At the DFT-r2SCAN level, DyAsSe [Pnma] shows a reflectance at 450 nm of 33 %, a reflectance at 550 nm of 44 %, a reflectance at 633 nm of 48 % and a reflectance at 650 nm of 48 %. At the DFT-r2SCAN level, ScCoIr [Imma] shows a reflectance at 450 nm of 58 %, a reflectance at 550 nm of 60 %, a reflectance at 633 nm of 61 % and a reflectance at 650 nm of 62 %. At the r2SCAN+rVV10 level, HfNbS4 [C2/m] shows a reflectance at 450 nm of 30 %, a reflectance at 550 nm of 36 %, a reflectance at 633 nm of 34 % and a reflectance at 650 nm of 33 %. According to DFT-r2SCAN, SrMg5Ge2 [Immm] has a reflectance at 450 nm of 56 %, a reflectance at 550 nm of 58 %, a reflectance at 633 nm of 55 % and a reflectance at 650 nm of 54 %. According to DFT-r2SCAN, Sc2Ru3Sn [Cmmm] has a reflectance at 450 nm of 43 %, a reflectance at 550 nm of 43 %, a reflectance at 633 nm of 42 % and a reflectance at 650 nm of 41 %. At the DFT-r2SCAN level, WPt9Al2 [P4/mmm] shows a reflectance at 450 nm of 61 %, a reflectance at 550 nm of 62 %, a reflectance at 633 nm of 60 % and a reflectance at 650 nm of 60 %. According to DFT-r2SCAN, TmNi4Au [F-43m] has a reflectance at 450 nm of 59 %, a reflectance at 550 nm of 65 %, a reflectance at 633 nm of 66 % and a reflectance at 650 nm of 66 %. According to DFT-r2SCAN, La2IrPd3Ga4 [P-4m2] has a reflectance at 450 nm of 48 %, a reflectance at 550 nm of 58 %, a reflectance at 633 nm of 58 % and a reflectance at 650 nm of 59 %. At the DFT-r2SCAN level, LaNiCuGa [R3m] shows a reflectance at 450 nm of 49 %, a reflectance at 550 nm of 52 %, a reflectance at 633 nm of 59 % and a reflectance at 650 nm of 58 %. At the DFT-r2SCAN level, Sr3Zn2Ge2 [C2/m] shows a reflectance at 450 nm of 41 %, a reflectance at 550 nm of 45 %, a reflectance at 633 nm of 46 % and a reflectance at 650 nm of 46 %. At the DFT-r2SCAN level, Hf3Zr3ZnSb2 [P-62m] shows a reflectance at 450 nm of 46 %, a reflectance at 550 nm of 50 %, a reflectance at 633 nm of 50 % and a reflectance at 650 nm of 51 %. At the DFT-r2SCAN level, V4CH3 [R-3m] shows a reflectance at 450 nm of 55 %, a reflectance at 550 nm of 56 %, a reflectance at 633 nm of 58 % and a reflectance at 650 nm of 58 %. According to DFT-r2SCAN, Sm3TlC [Pm-3m] has a reflectance at 450 nm of 54 %, a reflectance at 550 nm of 47 %, a reflectance at 633 nm of 48 % and a reflectance at 650 nm of 48 %. At the DFT-r2SCAN level, Rh3IrB3 [R-3] shows a reflectance at 450 nm of 47 %, a reflectance at 550 nm of 47 %, a reflectance at 633 nm of 49 % and a reflectance at 650 nm of 50 %. At the DFT-r2SCAN level, La2CuIn2 [C2/m] shows a reflectance at 450 nm of 48 %, a reflectance at 550 nm of 53 %, a reflectance at 633 nm of 53 % and a reflectance at 650 nm of 53 %. At the DFT-r2SCAN level, LaZn2Al3 [P6/mmm] shows a reflectance at 450 nm of 64 %, a reflectance at 550 nm of 65 %, a reflectance at 633 nm of 64 % and a reflectance at 650 nm of 64 %. At the DFT-r2SCAN level, Sr2Pt3CuSi4 [P-4m2] shows a reflectance at 450 nm of 45 %, a reflectance at 550 nm of 60 %, a reflectance at 633 nm of 65 % and a reflectance at 650 nm of 66 %. At the DFT-r2SCAN level, Sc2WSi2 [P4/mbm] shows a reflectance at 450 nm of 49 %, a reflectance at 550 nm of 48 %, a reflectance at 633 nm of 47 % and a reflectance at 650 nm of 47 %. At the DFT-r2SCAN level, HfNi2Ga5 [I4/mmm] shows a reflectance at 450 nm of 52 %, a reflectance at 550 nm of 55 %, a reflectance at 633 nm of 58 % and a reflectance at 650 nm of 59 %. According to DFT-r2SCAN, Mg7In2Ga2 [C2/m] has a reflectance at 450 nm of 82 %, a reflectance at 550 nm of 82 %, a reflectance at 633 nm of 81 % and a reflectance at 650 nm of 81 %. According to DFT-r2SCAN, MnCo2GaN [P4/mmm] has a reflectance at 450 nm of 42 %, a reflectance at 550 nm of 43 %, a reflectance at 633 nm of 47 % and a reflectance at 650 nm of 48 %. According to DFT-r2SCAN, AgAu [I41/amd] has a reflectance at 450 nm of 38 %, a reflectance at 550 nm of 89 %, a reflectance at 633 nm of 92 % and a reflectance at 650 nm of 93 %. According to DFT-r2SCAN, Mg2Rh5InSi2 [P4/mbm] has a reflectance at 450 nm of 50 %, a reflectance at 550 nm of 55 %, a reflectance at 633 nm of 57 % and a reflectance at 650 nm of 57 %. According to DFT-r2SCAN, ScMgPdIn [F-43m] has a reflectance at 450 nm of 33 %, a reflectance at 550 nm of 37 %, a reflectance at 633 nm of 53 % and a reflectance at 650 nm of 55 %. At the DFT-r2SCAN level, YRhPt2Si2 [P-3m1] shows a reflectance at 450 nm of 45 %, a reflectance at 550 nm of 55 %, a reflectance at 633 nm of 60 % and a reflectance at 650 nm of 61 %. According to DFT-r2SCAN, SrAg2InSn [Imm2] has a reflectance at 450 nm of 60 %, a reflectance at 550 nm of 58 %, a reflectance at 633 nm of 47 % and a reflectance at 650 nm of 46 %. According to DFT-r2SCAN, ScMgSn2 [I4/mmm] has a reflectance at 450 nm of 68 %, a reflectance at 550 nm of 63 %, a reflectance at 633 nm of 63 % and a reflectance at 650 nm of 62 %. At the DFT-r2SCAN level, Sc3Pd2Zn [P4/mmm] shows a reflectance at 450 nm of 32 %, a reflectance at 550 nm of 42 %, a reflectance at 633 nm of 57 % and a reflectance at 650 nm of 59 %. According to r2SCAN+rVV10, TiTeS [P3m1] has a reflectance at 450 nm of 35 %, a reflectance at 550 nm of 41 %, a reflectance at 633 nm of 37 % and a reflectance at 650 nm of 37 %. According to DFT-r2SCAN, La8RuAu2 [C2/m] has a reflectance at 450 nm of 57 %, a reflectance at 550 nm of 62 %, a reflectance at 633 nm of 63 % and a reflectance at 650 nm of 63 %. At the DFT-r2SCAN level, AuNbS2 [P-6m2] shows a reflectance at 450 nm of 32 %, a reflectance at 550 nm of 38 %, a reflectance at 633 nm of 45 % and a reflectance at 650 nm of 46 %. At the DFT-r2SCAN level, ScAl2Ge [I4/mmm] shows a reflectance at 450 nm of 64 %, a reflectance at 550 nm of 63 %, a reflectance at 633 nm of 61 % and a reflectance at 650 nm of 60 %.